SnSb₂O₆ in P-31m / r2SCAN / ε_s 36.2
CdZn3Te4 in P-4m2, -0.8% biaxial strain in the (001) plane / r2SCAN / ε_s 10.6
Ga₃BP₄ in Pmm2 / PBEsol (remark: doubtful) / ε_s 12.6
Rb₂Li₂ThO₄ (rubidium lithium thorium oxide) in C2/m, +2.25% equibiaxial strain in (010) / PBEsol / ε_s 15.4
BaCe₂MnS₅ (barium cerium manganese sulfide) in I4/mcm / r²SCAN and PBEsol+U / ε_s 22.4
RbCsTeF₆ in P3, (0001) biaxial strain, ε_∥ = +1%, ε_⊥ = 0 / r2SCAN / ε_s 8.7
ordered NaBeAs₀.₅P₀.₅ in Imma / r²SCAN+D3(BJ)-ATM / ε_s 12.0
AgBiF₄ (silver bismuth fluoride) in P4/mmm / r2SCAN / ε_s 52.9
orthorhombic TiSm₂O₅ / r2SCAN / ε_s 15.7
GaTaO₄ (gallium tantalum oxide) in F-43m / PBEsol / ε_s 3.9
bixbyite In₂O₃ / PBE0 / ε_s 10.4
CrCl₂ (chromium chloride) in Pnnm / r²SCAN+U and HSE06 / ε_s 6.5
CoNa₂GeO₄ in Pc / r²SCAN+U and HSE06 / ε_s 5.9
ordered Sr₀.₅Ca₀.₅O in I4₁/amd, uniaxial strain ∥ [110]: +1.5% / r²SCAN+D3(BJ)-ATM / ε_s 20.7
Ta₂O₅ (tantalum oxide) in C2/m / r²SCAN and r²SCAN+rVV10 / ε_s 43.7 [experimental value: Ta2O5 (phase not stated): static permittivity 26 (approximate)]
InYGe₂O₇ in C2, -1% equibiaxial strain in (001) / r2SCAN / ε_s 10.8
zinc-blende BN, +1% equibiaxial strain in (111) / PBEsol / ε_s 7.0 [experimental value: unstrained BN (cubic, F-43m): static permittivity 7.1 (300 K, IR reflectivity)]
AgIn₅S₈ (silver indium sulfide) in F-43m / r2SCAN / ε_s 13.1
LaSc₃S₆ (lanthanum scandium sulfide) in P2₁/m / r2SCAN / ε_s 18.9
Zn2Ti3O8 in P31c / r²SCANh / ε_s 32.2
ZrNF in P2₁/c / r2SCAN / ε_s 21.0
CaPdF₆ (calcium palladium fluoride) in Fm-3m, +3% equibiaxial strain in (111) / PBEsol / ε_s 5.0
Bi₂LaO₄Br in P4/mmm, +1.6% strain along the [100] axis, no transverse cell relaxation / r²SCAN+D3(BJ)-ATM / ε_s 36.6
ordered Al₀.₂₅Ga₀.₇₅N in I-42m / PBEsol / ε_s 9.9
HfGe₃O₈ in Pm / r2SCAN / ε_s 9.7
Zn₂TiSnO₆ (zinc titanium tin oxide) in R3 / PBEsol / ε_s 20.8
Lu₂Ti₂O₇ (lutetium titanium oxide) in C2/m / r2SCAN / ε_s 13.5
Si₂SO₃ in C2 / PBEsol / ε_s 5.0
ordered ZnGeP₁.₅Sb₀.₅ in C2, in the Zn₂Ge₂P₃As lattice / r2SCAN (remark: doubtful) / ε_s 13.3
Cu2Ga2Te3S in C2 / r²SCAN and r²SCAN+rVV10 / ε_s 12.9
GaInZnTe₂Se₂ in C2 / r²SCAN and r²SCAN+rVV10 / ε_s 10.9
Mg2Cd2SSe3 in P3m1, -1% biaxial strain in the (11-20) plane / PBEsol (remark: doubtful) / ε_s 8.6